First-principles data

r²SCAN run on V3Ta2MoC6 (P4mm) finished: unit cell volume = 120.6 Å³, number of atoms in the cell = 12, volume per atom = 10.05 Å³
GGA-PBEsol run on Sb2Ga2Al3As7 (R3m) finished: unit-cell volume (hexagonal axes) = 1067 Å³, number of atoms in the cell = 42, volume per atom = 25.41 Å³
HSE06 run on Sc5In (P-62m) finished: cell volume V = 144.9 Å³, number of atoms in the cell = 6
MACE-MPA-0 (machine-learned potential) run on Ge2Sb2Se3S2 (Cm) finished: unit cell volume = 487.9 Å³, number of atoms in the cell = 18
HSE06 run on GaAl3N4 (P-3m1) finished: cell volume = 69.12 Å³, number of formula units Z = 1
r²SCAN run on C15 LaOs2 (Fd-3m) finished: unit cell volume (Z = 8) = 460.6 Å³
PBE+U run on Sr4MnRe2O12 (R3m) finished: unit cell volume (hexagonal axes, 57 atoms) = 795.7 Å³
PET-OMat-S (machine-learned potential) run on Hf3ZrN4 (C2/m) finished: conventional cell volume = 188.4 Å³, number of formula units Z = 2
r²SCAN run on Rh6Sn5B2 (P-62m) finished: unit cell volume (13 atoms) = 210.7 Å³, volume per atom = 16.21 Å³
HSE06 run on BaCuZnIn (R3m) finished: unit cell volume (hexagonal axes) = 323.4 Å³, number of formula units Z = 3
HSE12s run on Ti3Pb (P6_3/mmc) finished: volume of the conventional unit cell = 145.2 Å³, number of formula units Z = 2, volume per atom = 18.15 Å³
r²SCAN+D3(BJ) run on TaS2 (R-3m) finished: unit-cell volume (hexagonal axes, Z = 3) = 177.7 Å³
r²SCAN run on Y2Th2FeC3 (Immm) finished: volume of the conventional unit cell (Z = 2) = 311.8 Å³
r²SCAN+rVV10 run on Hf2ZrTi3N6 (C2/m) finished: unit cell volume = 254.4 Å³, number of atoms in the cell = 24
r²SCAN run on Cs3(HPO4)(H2PO4) (Cm) finished: cell volume (32 atoms) = 524.8 Å³
PET-MAD-S 1.6 (machine-learned potential) run on Li6WO6 (R-3) finished: cell volume V (hexagonal axes) = 379.0 Å³, number of formula units Z = 3